Ba$_4$Ni (Fdd2), neutral oxygen interstitial, supercell of 30 atoms | PBEsol | density of states within about 0.4 eV of the Fermi level: 0.967 states/eV per atom
AlIn7P2Sb6 (Pm) | r²SCAN | density of states within about 0.4 eV of the Fermi level: 0.056 states/eV per atom | energy of mixing from Al4PSb3 and In4PSb3 in the R3m structure: 17.38 meV/atom
Ba$_3$Sc$_2$ZrO$_9$ (P$\bar{3}$m1), neutral vacancy on the barium sublattice (site 1 of 2), supercell of 30 atoms | r²SCAN | density of states within about 0.4 eV of the Fermi level: 0.953 states/eV per atom
Mo2V2S5Te3 (P3m1), neutral Te vacancy (site 1 of 3), 36-atom cell | HSE06 | density of states within about 0.4 eV of the Fermi level: 0.194 states/eV per atom | spin polarisation near the Fermi level: 15.81 % | net spin moment of the cell: 6.139 μB | largest spin moment on one atom: 1.268 μB
V5WN6 (P-62m) | PBEsol | density of states within about 0.4 eV of the Fermi level: 0.244 states/eV per atom | shear modulus (Hill average): 290.7 GPa | Young's modulus (Hill average): 691.0 GPa | highest zone-centre vibration of the computed cell: 705.9 cm⁻¹ | Poisson's ratio (Hill average): 0.189 | longitudinal speed of sound in a polycrystal: 9.523 km/s
Ca$_4$Ir (Pm$\bar{3}$m), neutral vacancy on the calcium sublattice (2-fold site), supercell of 40 atoms | r2SCAN+SOC | density of states within about 0.4 eV of the Fermi level: 0.611 states/eV per atom
Ba$_2$Cu$_3$O$_4$Br$_2$ (Fmmm), antimony at the copper position (site 1 of 2), on 1 of 9 sublattice sites | r²SCAN | density of states within about 0.4 eV of the Fermi level: 0.150 states/eV per atom | spin polarisation near the Fermi level: 10.91 % | net spin moment of the cell: 2.277 μB | largest spin moment on one atom: 0.660 μB
MgNi2Al (P4/mmm) | r²SCAN | density of states within about 0.4 eV of the Fermi level: 0.486 states/eV per atom
CoPt$_2$Cu$_3$ (Cmcm) | HSE12 | density of states within about 0.4 eV of the Fermi level: 0.298 states/eV per atom | spin polarisation near the Fermi level: -2.86 % | largest spin moment on one atom: 2.479 μB
mcbirneyite (Cu$_3$V$_2$O$_8$), cobalt at the vanadium position, on 1 of 4 sublattice sites | r²SCAN | density of states within about 0.4 eV of the Fermi level: 0.188 states/eV per atom | largest spin moment on one atom: 2.904 μB
LiCu3AgZn4 (Imm2) | HSE06 | density of states within about 0.4 eV of the Fermi level: 0.229 states/eV per atom | energy of mixing from LiAg4Zn4 and LiCu4Zn4 in the I4/mmm structure: 13.59 meV/atom
La$_3$Cd$_2$ (I4/mmm) | WC | density of states within about 0.4 eV of the Fermi level: 1.074 states/eV per atom
NbS$_2$ (P6$_3$/mmc) | mBEEF | density of states within about 0.4 eV of the Fermi level: 0.577 states/eV per atom
Ti$_6$Rh$_7$Al$_{16}$ (Fm$\bar{3}$m) | LDA | density of states within about 0.4 eV of the Fermi level: 0.565 states/eV per atom
Sr$_2$MgZn (Fm$\bar{3}$m), silver at the magnesium position, on 1 of 8 sublattice sites | r²SCAN | density of states within about 0.4 eV of the Fermi level: 0.770 states/eV per atom
rock-salt CrN (Fm-3m), Hf substituting for Cr, 6.25% Hf | LDA (remark: not the ground state) | density of states within about 0.4 eV of the Fermi level: 0.997 states/eV per atom | spin polarisation near the Fermi level: 33.86 % | net spin moment of the cell: 20.75 μB | largest spin moment on one atom: 1.329 μB